Simulation summary

- Pt3CaP (space group Pm), neutral Pt vacancy defect (Vac_Pt) (9-fold site), periodic cell with 30 atoms: r2SCAN mean outward shift of the defect site's first shell of neighbours -0.017 Å, largest shift of a host atom 0.117 Å